Simulation summary

Q: What does DFT (r2SCAN) give for Na₃Cu(PO₄)₂ [C2/m, no. 12]?
A: The magnetic moment is 0.00 μB per formula unit.

Q: What does HSE06+D3 give for α-CdCrO₄?
A: The net moment per formula unit is 0.00 μB.

Q: What does DFT (r2SCAN) give for ZnMn₃Se₄ [Pmn2₁, no. 31]?
A: The total spin moment per formula unit is 0.00 μB.

Q: What does DFT (r2SCAN) give for Rb5Na7Lu4F24 [P2]?
A: The total magnetic moment is 0.00 μB per formula unit.

Task: estimate the DFT (PBEsol) result for MoTc₂B₂ [C2/m, no. 12].
Answer: magnetic moment 0.00 μB/formula unit

Q: What does DFT (r2SCAN) give for MgSbO2Cl [P21/m]?
A: The magnetic moment is 0.00 μB per formula unit.

Q: What does HSEsol give for MoNi3 [R-3m] (remark: another spin order may be lower)?
A: The magnetic moment is 1.84 μB/formula unit.

Q: What does DFT (PBE) give for Fe₅Co₃Pt₂ [P4/mmm, no. 123] (remark: another spin order may be lower)?
A: The total magnetic moment per formula unit is 20.21 μB.

Q: What does DFT (PBEsol) give for FeIr2Pt [I-4m2]?
A: The total magnetic moment is 3.04 μB/formula unit.

Q: What does LDA+U+SOC give for Ag₂CoSiO₄ [I-42m, no. 121] (remark: another spin order may be lower)?
A: The total magnetic moment is 3.00 μB per formula unit.

Q: What does DFT (r2SCAN) give for YSc₂As [Cmcm, no. 63]?
A: The magnetic moment is 0.00 μB per formula unit.

Q: What does LDA (VWN) give for CrPdAg₂ [P4/mmm, no. 123] (remark: another spin order may be lower)?
A: The net magnetisation is 4.25 μB per formula unit.

Task: estimate the TPSS result for Mn₂CoZn [P4mm, no. 99].
Answer: net magnetisation 7.32 μB per formula unit

Task: estimate the DFT (r2SCAN) result for Ag₃InHfO₅ [P31m, no. 157].
Answer: net magnetic moment 0.00 μB/formula unit

Task: estimate the hybrid DFT (HSE06) result for Ni4Pd3 [I4/mmm] (remark: another spin order may be lower).
Answer: total magnetic moment 4.45 μB/formula unit

Task: estimate the DFT (r2SCAN) result for LiAlSiTe₄ [I-4, no. 82].
Answer: net magnetic moment 0.00 μB/formula unit